CrLa₂BaN₄ (space group Cmcm, no. 63) by r²SCAN → mean Bader charge (Ba) 1.38 e, mean Bader charge (La) 1.81 e, mean Bader charge (Cr) 1.53 e, mean Bader charge (N) -1.63 e
CHN₅O₃ (space group Cc, no. 9) by r²SCAN+rVV10 → mean Bader charge (C) 1.48 e, mean Bader charge (H) 0.65 e, mean Bader charge (N) -0.11 e, mean Bader charge (O) -0.52 e
CsAlThS4 (space group P21/m) by r²SCAN+rVV10 → mean Bader charge (Cs) 0.84 e, mean Bader charge (Al) 2.34 e, mean Bader charge (Th) 2.40 e, mean Bader charge (S) -1.40 e
ThLi₂GeSe₄ (space group P2/m, no. 10) by r²SCAN → mean Bader charge (Li) 0.91 e, mean Bader charge (Th) 2.21 e, mean Bader charge (Ge) 0.77 e, mean Bader charge (Se) -1.20 e
Ba₂SiP₃ (space group Cmce, no. 64) by r²SCAN+rVV10 → mean Bader charge (Ba) 1.37 e, mean Bader charge (Si) 1.80 e, mean Bader charge (P) -1.51 e
K₂RbIF₈ (space group I4̄m2, no. 119) by r²SCAN → mean Bader charge (Rb) 0.91 e, mean Bader charge (K) 0.91 e, mean Bader charge (I) 3.01 e, mean Bader charge (F) -0.72 e
Ga₄Ta₅ (space group P6₃/mcm, no. 193) by r²SCAN → mean Bader charge (Ta) 0.71 e, mean Bader charge (Ga) -0.89 e
YCu3(OH)6Cl3 (space group P-3m1) by r²SCAN+U → mean Bader charge (Y) 2.33 e, mean Bader charge (Cu) 1.24 e, mean Bader charge (O) -1.24 e, mean Bader charge (H) 0.61 e, mean Bader charge (Cl) -0.76 e